Calculated properties

| compound | space group | method | formation energy [eV per atom] |
|---|---|---|---|
| Sc₂Ni₂Sn | Cmmm | r2SCAN | -0.59 |
| ZnMn(CO₃)₂ | R-3 | r2SCAN+U | -1.76 |
| KFe₃(HPO₄)₂(H₂PO₄)F₂ | C2/c | r2SCAN+U | -2.08 |
| La₂RuCu₃ | Cm | r2SCAN | -0.13 |